Calculated properties

r2SCAN+rVV10 gives the Ga₄GeO₈(201̄)/BaSi₂O₅(100) interface a work of separation of 0.57 J m⁻², a shortest interatomic distance across the interface of 2.04 Å and an interface dipole of 3.25 eV.
r²SCAN predicts that Ru₂TiGe [P4/mmm] has an Im ε_inter at ħω = 0.5 eV of 3.5, an Im ε_inter at ħω = 0.75 eV of 11, an Im ε_inter at ħω = 1 eV of 28, an Im ε_inter at ħω = 1.25 eV of 24, an Im ε_inter at ħω = 1.5 eV of 22 and an Im ε_inter at ħω = 2 eV of 23.
r²SCAN gives Ag₂Zn₄Al₃ [C2/m] a free-carrier plasma energy without interband screening of 6.70 eV, a smallest eigenvalue of the unscreened plasma frequency tensor of 6.10 eV, a ħω of the lowest plasmon of 12.49 eV, a plasmonic FOM (−Re ε/Im ε) at 633 nm of 0.87, a solar absorptivity of the opaque material of 21 % and a luminous transmittance T_lum for a 10 nm thin film of 11 %.
r2SCAN+rVV10 gives BiSbS₃ [Pnma] an energy above the convex hull of 25 meV per atom, a cohesion energy of 3.28 eV atom⁻¹, a volumetric mass density of 5.33 g/cm3 and an E_form (SOC) of -0.292 eV atom⁻¹.
r²SCAN gives Y₈P₃SeS₄ [R3̄m] a N(E_F) of 0.29 per eV per atom.
r²SCAN predicts that Y2PdAuGa4 [Amm2] has a C_abs/V of a small sphere in water (400–700 nm) of 14 μm²/μm³ and a C_abs/V of a small sphere in water (700–1350 nm) of 4.5 μm²/μm³.
r²SCAN predicts that Ti4CuAlN2 [P-6m2] has an average volume per atom of 12.7 Å³/atom.
r²SCAN predicts that ordered Si₀.₂₅Ge₀.₇₅O₂ [P4̄] has a volumetric mass density of 3.316 g/cm3, an average nearest-neighbour interatomic distance of 1.692 Å, a lattice constant a of 4.988 Å, a c lattice constant of 7.526 Å, a mean nearest-neighbour (NN) distance of silicon for a coordination number of 4 of 1.625 Å and a mean nearest-neighbour (NN) distance of germanium for a coordination number of 4 of 1.740 Å.
r2SCAN + SOC predicts that alpha-GeTe [R3m] (remark: The undoped crystal's own electrons and holes change the coefficient by 10 μV/K or more up to 10¹⁸ per cm³ at 600 K and up to 10¹⁹ at 900 K, and the second set's often at heavier doping and lower temperature too. Those values hang on the gap, and on giving electrons and holes the same relaxation time. r2SCAN usually makes a gap too narrow. HSE06 gives these bands a gap of 0.61 eV) has an undoped conductivity σ along lattice vector a divided by scattering time τ at room temperature of 0.00079 ×10¹⁸ per Ω m s, an undoped conductivity σ along lattice vector a divided by scattering time τ at 600 K of 0.18 ×10¹⁸ per Ω m s, an undoped conductivity σ along lattice vector a divided by scattering time τ at 900 K of 1.7 ×10¹⁸ per Ω m s, a ratio of c-axis electrical conductivity to relaxation time at room temperature without doping of 0.0015 ×10¹⁸ per Ω m s, a ratio of c-axis electrical conductivity to relaxation time at 600 K without doping of 0.22 ×10¹⁸ per Ω m s and a ratio of c-axis electrical conductivity to relaxation time at 900 K without doping of 1.6 ×10¹⁸ per Ω m s.
r2SCAN+D3(BJ)-ATM predicts that In₂SiGeO₆ [P31m] has a static ε_r of 8.0.
r²SCAN predicts that Sc6MnSb2 [P-62m] has an average Sc Bader charge of 1.26 e, an average Mn Bader charge of -3.16 e and an average Sb Bader charge of -2.19 e.
r²SCAN gives the 237Np Mössbauer spectrum of LiAgNp2O2Te2 [P-4m2] a Np IS vs. NpAl₂ of 26 mm/s.